Calculated properties

Ga₇As₆Sb [I4̄m2] by r2SCAN meta-GGA => unit cell volume 660.1 Å³, number of formula units Z 2
CoHf2 [Fm-3m] by RPBE => unit cell volume 241.1 Å³, number of formula units Z 4
TiAl₂Si [I4/mmm] by DFT (PBEsol) => unit cell volume (Z = 4) 235.4 Å³, volume per atom 14.71 Å³
Cr3C [Pnma] by DFT (PBEsol) => unit cell volume (Z = 4) 150.9 Å³, volume per atom 9.430 Å³